Calculated properties

When Sc<sub>4</sub>CoNi<sub>2</sub>Pt (space group R-3m, #166) is calculated with r2SCAN, the magnetization M is 0.00 μB/atom. When a calcium-on-dysprosium substitution (Ca<sub>Dy</sub>) in Na<sub>3</sub>DyCl<sub>6</sub> (space group P2<sub>1</sub>/c, #14) is calculated with r2SCAN+rVV10 with HSE06 band edges (remark: further charges may be stable), the number of unpaired non-4f electrons (q = 0) is 1 and the number of unpaired non-4f electrons (q = -1) is 0.00. When Na2PtTeO6 (space group P-31c) is calculated with r2SCAN with spin–orbit coupling, the valence-band spin splitting Δ<sub>v</sub> is 0.00 meV, the valence-band spin-splitting coefficient α is 0.00 eV Å, the magnitude of the conduction-band spin splitting is 0.00 meV and the SOC-induced spin-splitting parameter α (conduction band) is 0.00 eV Å. We ran r2SCAN+rVV10 on C<sub>10</sub>H<sub>7</sub>Br<sub>3</sub>N<sub>2</sub>O (space group P-1, #2) and found that its average QTAIM charge of C is 0.19 e, its average QTAIM charge of H is 0.12 e, its average QTAIM charge of O is -0.55 e, its average QTAIM charge of N is -0.93 e and its average QTAIM charge of Br is -0.11 e.